DFT results

1. NbFeSb (niobium iron antimonide) (space group #216): PBE unit cell volume 211.4 Å³, number of atoms in the cell 12